DFT results

r2SCAN gives AgNa5Cl6 (#12) an electron mass (at 2° from [101]) of 0.43 m_e and an electron mass (across that direction) of 0.46 m_e. r2SCAN+rVV10 gives C20H14N4 (P-1) an electron mass (at 7° from c) of 2.1 m_e, an electron mass (at 8° from the normal to the bc plane) of 9.5 m_e and an electron mass (at 8° from b) of 24 m_e. r2SCAN+rVV10 predicts that BiDy2Na3Te6 (#12) has an electron mass (at 16° from the normal to the ab plane) of 0.63 m_e, an electron mass (at 16° from a) of 0.87 m_e and an electron mass (along b) of 0.90 m_e. r2SCAN predicts that TiSrGeO5 (#14) has an electron mass (at 3° from c) of 0.95 m_e, an electron mass (along b) of 2.1 m_e and an electron mass (at 3° from the normal to the bc plane) of 3.3 m_e. r2SCAN+U+rVV10 gives KTl3Co2Cl8 (P-3m1) an electron mass (along c) of 11 m_e. r2SCAN+U predicts that AlNiNa2O4 (#10) has an electron mass (at 2° from a) of 1.1 m_e, an electron mass (along b) of 1.3 m_e and an electron mass (at 2° from the normal to the ab plane) of 3.7 m_e. r2SCAN+rVV10 predicts that SnLa2K2S6 (#12) has an electron mass (along b) of 0.63 m_e, an electron mass (at 2° from a) of 0.65 m_e and an electron mass (at 2° from the normal to the ab plane) of 8.2 m_e. r2SCAN+rVV10 gives Zr2AgK3Se6 (#12) an electron mass (at 9° from a) of 0.78 m_e, an electron mass (along b) of 1.1 m_e and an electron mass (at 9° from the normal to the ab plane) of 2.4 m_e. r2SCAN+rVV10 predicts that C6H5ClIN (#19) has an electron mass (along c) of 1.8 m_e, an electron mass (along a) of 6.9 m_e and an electron mass (along b) of 41 m_e. r2SCAN+rVV10 predicts that Tl5I2Cl3 (C2/m) has an electron mass (along b) of 0.29 m_e, an electron mass (at 5° from the normal to the ab plane) of 0.33 m_e and an electron mass (at 5° from a) of 0.42 m_e. r2SCAN predicts that ZnGd6Si2S14 (#143) has an electron mass (in the ab plane) of 1.6 m_e and an electron mass (along c) of 1.1 m_e. r2SCAN gives Sc2Ba3O5S (#123) an electron mass (in the ab plane) of 0.87 m_e and an electron mass (along c) of 0.43 m_e. r2SCAN+rVV10 predicts that Bi3CeS6 (#11) has an electron mass (along b) of 0.75 m_e, an electron mass (at 4° from the normal to the ab plane) of 0.77 m_e and an electron mass (at 4° from a) of 3.4 m_e. r2SCAN predicts that BaSiO3 (#14) has an electron mass (at 20° from the normal to the bc plane) of 0.42 m_e, an electron mass (along b) of 0.44 m_e and an electron mass (at 20° from c) of 0.48 m_e. r2SCAN predicts that K2PO3F (#62) has an electron mass (along a) of 0.48 m_e, an electron mass (along c) of 0.57 m_e and an electron mass (along b) of 0.57 m_e. r2SCAN+U+rVV10 predicts that MnMgTlCl6 (#147) has an electron mass (in the ab plane) of 1.5 m_e and an electron mass (along c) of 1.4 m_e. r2SCAN+rVV10 gives PtBa5As2O (#36) an electron mass (along a) of 0.75 m_e, an electron mass (along c) of 0.79 m_e and an electron mass (along b) of 4.1 m_e. r2SCAN predicts that orthorhombic ScLaO3 (#62) has an electron mass (along a) of 1.2 m_e, an electron mass (along b) of 1.3 m_e and an electron mass (along c) of 2.2 m_e. r2SCAN+U predicts that CrLuO4 (#98) has an electron mass (in the ab plane) of 5.2 m_e and an electron mass (along c) of 2.6 m_e. r2SCAN+rVV10 predicts that PS2 (#5) has an electron mass (at 5° from a) of 0.79 m_e, an electron mass (along b) of 0.80 m_e and an electron mass (at 5° from the normal to the ab plane) of 0.97 m_e. r2SCAN+rVV10 gives PaSc2Cs2S6 (#12) an electron mass (at 10° from a) of 1.0 m_e, an electron mass (along b) of 1.4 m_e and an electron mass (at 10° from the normal to the ab plane) of 1.5 m_e. r2SCAN gives HgSr4F10 (#87) an electron mass (in the ab plane) of 1.2 m_e and an electron mass (along c) of 0.90 m_e. r2SCAN+rVV10 gives C17H16O4S2 (#15) an electron mass (along b) of 3.1 m_e, an electron mass (along c) of 4.3 m_e and an electron mass (normal to the bc plane) of 45 m_e. r2SCAN+rVV10 gives HfSc3Rb3Se8 (#166) an electron mass (in the ab plane) of 0.60 m_e and an electron mass (along c) of 1.3 m_e.